First-principles data

crystal	symmetry	theory	magnetic moment [μB/atom]
Ag1 F6 Ga1 Tl2	Fm-3m	r2SCAN meta-GGA	0.0
Ag2BaSiTe4	I222	r2SCAN meta-GGA	0.0
I2 Se1 Te1 V2	Imm2	r²SCAN+rVV10	0.7
CeNb3O9	Ima2	r²SCAN+U	0.0
Na1 O6 Te2	P1	r2SCAN meta-GGA	0.0
CuCrF4	Cmmm	r²SCAN+U	0.5
Ba1 Ni1 P4 Zn1	I-4m2	r2SCAN meta-GGA	0.0
Al1 Ni5 Si2	Pbam	DFT (PBE)	0.0